Calculated properties

NbRh (P4/mmm)
functional: PBE
unit cell volume (2 atoms): 31.75 Å³
volume per atom: 15.88 Å³

Ti2Ni12AlGa (I4/mmm)
functional: PET-OMat-S (machine-learned potential)
unit cell volume: 367.2 Å³
number of formula units Z: 2